Computed values

## scandium tungsten oxide (Sc2WO6) (#150), T/K = 300
DFT (r2SCAN) results
κ_lat: 4.3 W/m-K
isotopically pure κph: 4.3 W/m-K
lattice thermal conductivity at a grain size of 100 nm: 2.8 W/m-K
lattice component of thermal diffusivity: 1.6 mm²/s
isochoric heat capacity per unit volume: 2.65 MJ/(m³ K)
heat-capacity-weighted mean anharmonic linewidth relative to frequency (%): 2.6

## zinc gallium chromium selenide (Zn2GaCr3Se8) (#166), T/K = 300
DFT (r2SCAN) results
κL,a: 7.9 W/m-K
lattice thermal conductivity along the b axis: 7.9 W/m-K
κL along c: 7.5 W/m-K

## Ag2InBSe4 (#82), T/K = 300
DFT (r2SCAN) results
κ_lat: 0.52 W/m-K
isotopically pure κph: 0.53 W/m-K
lattice thermal conductivity at a grain size of 100 nm: 0.49 W/m-K
lattice component of thermal diffusivity: 0.32 mm²/s
isochoric heat capacity per unit volume: 1.62 MJ/(m³ K)
heat-capacity-weighted mean anharmonic linewidth relative to frequency (%): 5.5

## B35 FeGe, T/K = 300
DFT (r2SCAN) results
remark: metallic, and in good metals electrons carry most of the heat; the lattice part leaves out scattering by electrons, so may be too high
κ_lat: 8.7 W/m-K
isotopically pure κph: 9.0 W/m-K
lattice thermal conductivity at a grain size of 100 nm: 6.5 W/m-K
lattice component of thermal diffusivity: 3.3 mm²/s
isochoric heat capacity per unit volume: 2.62 MJ/(m³ K)
heat-capacity-weighted mean anharmonic linewidth relative to frequency (%): 1.2

## GdFeO3-type BiMnO3, T/K = 300
r2SCAN+U results
κL,a: 1.9 W/m-K
lattice thermal conductivity along the b axis: 2.6 W/m-K
κL along c: 1.7 W/m-K

## AgCu2NbSe4 (P-42m), at 300 K
r2SCAN+rVV10 results
κL,a: 4.5 W/m-K
lattice thermal conductivity along the b axis: 4.5 W/m-K
κL along c: 3.1 W/m-K

## nickel chromium sulfide (NiCr3S6) (#148), T/K = 600
DFT (r2SCAN) results
remark: metallic, and in good metals electrons carry most of the heat; the lattice part leaves out scattering by electrons, so may be too high
κL,a: 3.0 W/m-K
lattice thermal conductivity along the b axis: 3.0 W/m-K
κL along c: 1.4 W/m-K

## strontium chromium oxide (SrCrO4) (#88), T/K = 600
DFT (r2SCAN) results
κ_lat: 1.5 W/m-K
isotopically pure κph: 1.5 W/m-K
lattice thermal conductivity at a grain size of 100 nm: 1.4 W/m-K
lattice component of thermal diffusivity: 0.57 mm²/s
isochoric heat capacity per unit volume: 2.71 MJ/(m³ K)
heat-capacity-weighted mean anharmonic linewidth relative to frequency (%): 5.5